With DFT (r2SCAN), we obtain for Sc2NbRu3 (Cmmm) an E_hull of 0.0 meV atom⁻¹, a cohesive energy of 6.19 eV/atom, a Fermi-level density of states of 0.29 per eV per atom, an unenhanced Sommerfeld coefficient γ of 4.08 mJ/(mol K²) and a crystal density of 8.35 g/cm^3.
Calculations on BaLaCo₄P₄ (P4/mmm, tetragonal) with DFT (r2SCAN) yield an E_hull of 6 meV atom⁻¹, a cohesive energy of 4.77 eV/atom, a Fermi-level density of states of 0.46 per eV per atom, an unenhanced Sommerfeld coefficient γ of 10.9 mJ/(mol K²) and a crystal density of 6.23 g/cm^3.
With DFT (r2SCAN), we obtain for Sr₂Mg₄AlSn₃ (P4̄m2, tetragonal) an E_hull of 57 meV atom⁻¹, a cohesive energy of 2.80 eV/atom, a Fermi-level density of states of 0.27 per eV per atom, an unenhanced Sommerfeld coefficient γ of 6.3 mJ/(mol K²), a crystal density of 4.01 g/cm^3 and a formation enthalpy with spin-orbit coupling of -0.422 eV/atom.
Calculations on MnPtSbO₆ (C2/c, monoclinic) with r²SCAN+U yield a S_vib(50 K) of 8.1 J/(mol K), a S_vib(100 K) of 33.3 J/(mol K), a S_vib(200 K) of 94.5 J/(mol K), a S_vib(298 K) of 152.1 J/(mol K), a S_vib(600 K) of 283.5 J/(mol K) and a S_vib(1000 K) of 392.4 J/(mol K).
Calculations on Au₂Se (P4/nmm, tetragonal) with r²SCAN+rVV10 yield an E_hull of 106 meV atom⁻¹, a cohesive energy of 3.40 eV/atom, a Fermi-level density of states of 0.004 per eV per atom, an unenhanced Sommerfeld coefficient γ of 0.03 mJ/(mol K²), a crystal density of 10.91 g/cm^3 and a formation enthalpy with spin-orbit coupling of 0.070 eV/atom.
Calculations on 3C-GaP with DFT (r2SCAN) yield a mean linear expansion coefficient α at 300 K of 4.929 ppm/K, an overall Grueneisen parameter (T = 300 K) of 0.735, a molar heat capacity at constant pressure and 300 K of 43.50 J/(mol K) and an entropy at 298.15 K of 50.88 J/(mol K). In experiments on it, the linear thermal expansion coefficient is 5.3 10⁻⁶/K (zincblende, single crystal, 300 K, n-type, 1-8e16 cm-3), the Grüneisen parameter is 0.76 (high-temperature value, thermal expansion), the heat capacity is 43.8 J/(mol K) (298 K) and the standard entropy is 12.4 cal/(mol K) (298 K).
Calculations on La₃YPt₄ (P1̄, triclinic) with DFT (r2SCAN) yield an E_hull of 11 meV atom⁻¹, a cohesive energy of 6.11 eV/atom, a Fermi-level density of states of 0.68 per eV per atom, an unenhanced Sommerfeld coefficient γ of 12.80 mJ/(mol K²), a crystal density of 10.91 g/cm^3 and a formation enthalpy with spin-orbit coupling of -1.244 eV/atom.
With PBEsol+DMFT, we obtain for Ca₂Co₂Cu (Immm, orthorhombic) an electronic heat capacity coefficient of 32.635 mJ/(mol K²).
With DFT (r2SCAN), we obtain for Ag4ZnIn7 (P-3m1) an E_hull of 82 meV atom⁻¹, a cohesive energy of 2.46 eV/atom, a Fermi-level density of states of 0.35 per eV per atom, an unenhanced Sommerfeld coefficient γ of 9.8 mJ/(mol K²) and a crystal density of 8.35 g/cm^3.
Calculations on Sc₂Mg₃Co₂ (Cmmm, orthorhombic) with DFT (r2SCAN) yield an E_hull of 52 meV atom⁻¹, a cohesive energy of 3.35 eV/atom, a Fermi-level density of states of 0.41 per eV per atom, an unenhanced Sommerfeld coefficient γ of 6.79 mJ/(mol K²) and a crystal density of 3.44 g/cm^3.
Calculations on PdAu₆Sn (P6̄m2, hexagonal) with DFT (r2SCAN) yield an E_hull of 74 meV atom⁻¹, a cohesive energy of 3.54 eV/atom, a Fermi-level density of states of 0.31 per eV per atom, an unenhanced Sommerfeld coefficient γ of 5.84 mJ/(mol K²), a crystal density of 16.43 g/cm^3 and a formation enthalpy with spin-orbit coupling of -0.048 eV/atom.
With r²SCAN+rVV10, we obtain for Sr₂La₄Sb₃N₂ (I4/mmm, tetragonal) an E_hull of 53 meV atom⁻¹, a cohesive energy of 4.94 eV/atom, a Fermi-level density of states of 0.26 per eV per atom, an unenhanced Sommerfeld coefficient γ of 6.8 mJ/(mol K²), a crystal density of 5.75 g/cm^3 and a formation enthalpy with spin-orbit coupling of -1.417 eV/atom.
With DFT (r2SCAN), we obtain for CuCrGeS4 (Imma) a constant-volume heat capacity (Cv, 50 K) of 27.3 J/(mol K), a constant-volume heat capacity (Cv, 100 K) of 78.4 J/(mol K), a constant-volume heat capacity (Cv, 200 K) of 135.8 J/(mol K), a constant-volume heat capacity (Cv, 298 K) of 154.7 J/(mol K), a constant-volume heat capacity (Cv, 600 K) of 169.4 J/(mol K) and a constant-volume heat capacity (Cv, 1000 K) of 172.9 J/(mol K).
Calculations on VSn₃S₂Se₆ (P2/m, monoclinic) with PBEsol+DMFT yield an electronic heat capacity coefficient of 39.20 mJ/(mol K²).
With r²SCAN+U, we obtain for orthorhombic EuMnO₃ an E_hull of 0.0 meV atom⁻¹, a Fermi-level density of states of 0.91 per eV per atom, an unenhanced Sommerfeld coefficient γ of 10.70 mJ/(mol K²) and a crystal density of 7.44 g/cm^3.
Calculations on NiSi₂ (I4/mcm, tetragonal) with PBEsol+DMFT yield an electronic heat capacity coefficient of 2.106 mJ/(mol K²).